DFT results

Gd2MnFeC4 (Pmc21); r²SCAN; unit cell volume: 191.8 Å³; number of atoms in the cell: 16
Mo6ZnGa3N2 (R32); r²SCAN; unit cell volume (hexagonal axes, 72 atoms): 945.4 Å³
CH4N2S (P-421m); HSE06+D3; unit cell volume: 199.6 Å³; number of atoms in the cell: 16
Sn4C9Si3 (P3m1); rVV10; unit cell volume: 213.5 Å³; number of formula units Z: 1
GdYP2 (R-3m); GGA-PBEsol; unit cell volume (hexagonal axes, 12 atoms): 267.4 Å³
Cu2PtAl3 (Cmmm); r²SCAN; unit cell volume: 162.8 Å³; number of atoms in the cell: 12; volume per atom: 13.57 Å³
GeSi2O6 (C2); rigid-ion Morse (force field); unit cell volume: 247.3 Å³; number of atoms in the cell: 18
Mn2Ni3Pt3 (Pmmm); r²SCAN; unit cell volume: 105.6 Å³; number of formula units Z: 1